Simulation summary

Q: What does r2SCAN+rVV10 give for NpHg2O4 [P-1]?
A: The ΔE_hull is 14 meV atom⁻¹, the cohesive energy is 4.37 eV per atom, the D_calc is 10.1 g/cc and the formation energy per atom including spin-orbit coupling is -1.861 eV per atom.